First-principles data

LuGaO [P2<sub>1</sub>/c]; r²SCAN; density 8.93 g/cm^3; signed distance to the hull of all other phases (positive above) 97 meV atom⁻¹; cohesive energy (E<sub>coh</sub>) 5.61 eV atom⁻¹; electronic DOS g(E<sub>F</sub>) 0.16 per eV per atom
RbCrMo<sub>2</sub>O<sub>8</sub> [P-3m1]; r²SCAN+U; density 3.67 g/cm^3
Li<sub>2</sub>SrBr<sub>4</sub> [Pnma]; r²SCAN; density 3.90 g/cm^3; signed distance to the hull of all other phases (positive above) 28 meV atom⁻¹; cohesive energy (E<sub>coh</sub>) 3.47 eV atom⁻¹
ScSnSe3 [P-31m]; r²SCAN+rVV10; density 4.93 g/cm^3; signed distance to the hull of all other phases (positive above) 144 meV atom⁻¹; cohesive energy (E<sub>coh</sub>) 4.23 eV atom⁻¹
YFe<sub>2</sub>Si<sub>2</sub> [Fmmm]; GGA-PBEsol; density 5.893 g/cm^3; average nearest-neighbor distance 2.402 Å; mean separation ⟨d⟩ between silicon and its 5 closest neighbors 2.301 Å
Ga<sub>2</sub>SiS<sub>5</sub> [P1]; r²SCAN+rVV10; density 3.21 g/cm^3; signed distance to the hull of all other phases (positive above) 13 meV atom⁻¹; cohesive energy (E<sub>coh</sub>) 4.06 eV atom⁻¹
HfTiMn<sub>4</sub> [R3m]; r²SCAN; density 8.29 g/cm^3
amorphous TiO<sub>2</sub>-Nb<sub>2</sub>O<sub>5</sub>-ZnO (molar ratio 78.5:10.5:11); r²SCAN+rVV10 (remark: a learned potential made the glass); density 4.232 g/cm^3; E 117.244 GPa; average coordination number of the cations 5.590; mean bond distance 1.952 Å; ΔE<sub>f</sub> -3.086 eV atom⁻¹
antiperovskite Ca<sub>3</sub>BiN; r²SCAN+rVV10; density 4.95 g/cm^3; signed distance to the hull of all other phases (positive above) -130 meV atom⁻¹; cohesive energy (E<sub>coh</sub>) 4.05 eV atom⁻¹
amorphous HfO<sub>2</sub>-Ta<sub>2</sub>O<sub>5</sub>-Y<sub>2</sub>O<sub>3</sub> (molar ratio 71.8:14.7:13.5); r²SCAN+rVV10 (remark: a learned potential made the glass); density 8.228 g/cm^3; E 127.523 GPa; average coordination number of the cations 6.357; mean bond distance 2.125 Å; ΔE<sub>f</sub> -3.592 eV atom⁻¹
ferrocolumbite (ferrous niobate); r²SCAN; density 5.47 g/cm^3; signed distance to the hull of all other phases (positive above) -19 meV atom⁻¹; cohesive energy (E<sub>coh</sub>) 6.43 eV atom⁻¹
YCuTe<sub>2</sub> [P3m1]; r²SCAN; density 6.00 g/cm^3; signed distance to the hull of all other phases (positive above) 31 meV atom⁻¹; cohesive energy (E<sub>coh</sub>) 4.20 eV atom⁻¹